Simulation summary

Compound & Symmetry & System & Functional & Result \\
\hline
NiMnF$_{6}$ & R-3, #148 & calculated at 600 K & r2SCAN+U & frequency below which heat is carried in 100 nm grains (50%) 78 cm-1; frequency below which heat is carried in 100 nm grains (90%) 211 cm-1 \\
RhAu$_{4}$ & Immm, #71 & - & rVV10 & density of states within about 0.2 eV of the Fermi level 0.829 states/eV per atom \\